First-principles data

r2SCAN shifted to the HSE06 gap gives Hf3Ni4Bi4 in I-42m a calculated absorption threshold measured from the band-gap energy of 0.67 eV, an E_onset (direct absorption, α = 10/μm) of 1.42 eV, an absorption coefficient at 589 nm from direct transitions of 54 per μm and a theoretical maximum power conversion efficiency of a 0.5 μm thick solar cell from direct absorption of 10.2 %. r2SCAN + spin-orbit coupling gives TlCuO in I-4m2 a spin-splitting energy ΔE (VB) of 0.00 meV and a conduction-band spin splitting of 64 meV. r2SCAN meta-GGA gives LiSrSbS3 in P21/c an energy separation between the two highest valence bands of 0.07 eV. DFT-LDA predicts that 1T-niobium diselenide (-0.75% strain applied along the [1-100] axis) has an average DOS within approximately ±0.2 eV of the Fermi level of 0.520 states/eV per atom, an average Fermi velocity of 5.413 10⁵ m/s, a strain energy per atom of 0.557 meV per atom and a uniaxial stress (+ tensile, − compressive) of -1.098 GPa.